According to r²SCAN, the 189Os Mössbauer spectrum of Os (P63/mmc) has an Os Mössbauer isomer shift with respect to the ¹⁸⁹Ir source of -0.57 mm/s.

At the r²SCAN level, the 189Os Mössbauer spectrum of NaOsO3 (Pnma) shows an Os Mössbauer isomer shift with respect to the ¹⁸⁹Ir source of 0.11 mm/s.

According to r²SCAN+rVV10, the Mössbauer hyperfine parameters of 189Os in OsICl₆ (C2/m, monoclinic) has an Os Mössbauer isomer shift with respect to the ¹⁸⁹Ir source of 0.32 mm/s.